Calculated properties

Ir1 Se1 Si1 (P21/c), carriers: electrons; HSE06 with spin-orbit coupling where it matters, at 300 K; n-type DOS effective mass m_d* at the HSE06 level: 1.34 mₑ
YB6 (Pm-3m), +2% biaxial strain in the (110) plane, other dimensions held; PET-OMat-S (machine-learned potential); total energy per atom referenced to zero strain: 9.084 meV per atom; half-trace of the in-plane stress tensor (compression negative): 6.965 GPa